First-principles data

* LaCuSe2 (space group P21/c), neutral La vacancy, La-rich: r²SCAN ΔE$_{f}$ 7.07 eV
* ZnN$_{6}$ (space group P2$_{1}$/c): HSE06+D3(BJ) computed min. direct gap 5.335 eV